First-principles data

crystal  symmetry  method  result
MgB2SiN4  I-42m  DFT-LDA  electron band mass 0.44 m_e
orthorhombic CaHfO3  -  r2SCAN meta-GGA  stiffness matrix element C11 325 GPa; stiffness matrix element C12 91.4 GPa; stiffness matrix element C13 124 GPa; stiffness matrix element C22 316 GPa; stiffness matrix element C23 89.8 GPa; stiffness matrix element C33 282 GPa